DFT results

monoclinic Ga2V3O8 [C2/c, monoclinic] / r2SCAN+U / total magnetic moment per atom 0.08 μB per atom
tetragonal Y2HfIr4Ge3 [P-4m2, tetragonal] / r²SCAN / formation energy -0.91 eV atom⁻¹
tetragonal Mg3Pt4Al [I4/mmm, tetragonal] / BLYP (remark: doubtful: it includes the strain energy of another functional's geometry) / formation energy -1.00 eV atom⁻¹
triclinic Cu3AgPb2Te6 [P1, triclinic], +1.5% uniaxial strain along [001] / HSE / density of states within about 0.4 eV of the Fermi energy 0.196 states/eV per atom / elastic strain energy 1.077 meV atom⁻¹ / axial stress under uniaxial loading (tensile positive) 0.746 GPa